Calculated properties

## ZnCo2S4 in Fd-3m
ensemble Monte Carlo (on r2SCAN's valleys corrected by HSE06) results
drift velocity of electrons in an electric field of 100 kV/cm: 0.51 10⁷ cm/s